Simulation summary

1. MoPdPt (space group Pnma, No. 62): r²SCAN N(EF) with SOC 0.65 per eV per atom
2. Ge2BiSbTe5 (space group Cm): r²SCAN lowest q = 0 optical phonon frequency ν_opt (minus sign if imaginary) -57.70 cm-1
3. Pd₂Ni (space group I4/mmm, No. 139): SevenNet-l3i5 (machine-learned potential) (remark: doubtful: it relaxed to a cell whose proportions differ from the given one's by over 8%) Voigt–Reuss–Hill shear modulus 62.78 GPa, Hill-averaged Young's modulus 169.4 GPa, single-crystal elastic constant C11 233.9 GPa, single-crystal elastic constant C12 134.8 GPa, single-crystal elastic constant C13 181.3 GPa, single-crystal elastic constant C33 247.5 GPa
4. AgAlS₂(101)/MgSiAs₂(101), coincidence cell 2: r2SCAN+rVV10 (remark: this method missed its lab check) VBO (AgAlS₂ − MgSiAs₂) -0.32 eV, CBO (AgAlS₂ − MgSiAs₂) 0.76 eV
5. YScPt₂ (space group P4/mmm, No. 123): r²SCAN wavelength at the reflectance minimum 400 nm, reflectivity at the dip 20 %
6. In3AsS2 (space group Pmn21): r2SCAN+rVV10 mean atomic volume 28.4 Å^3/atom
7. Ti₃AlC₂ MAX phase: r²SCAN root-mean-square displacement of Ti along one axis at 0 K 0.036 Å, root-mean-square displacement of Al along one axis at 0 K 0.056 Å, root-mean-square displacement of C along one axis at 0 K 0.050 Å
8. Ti₃Pd₂Cu (space group Cmmm, No. 65): r²SCAN Vzz at the Pd nucleus -2.16 ×10²¹ V/m², EFG asymmetry parameter η at the Pd site 0.50, magnitude of the Pd quadrupole coupling constant 34.5 MHz, highest Pd NQR frequency 9.92 MHz, Vzz at the Cu nucleus -2.06 ×10²¹ V/m², EFG asymmetry parameter η at the Cu site 0.43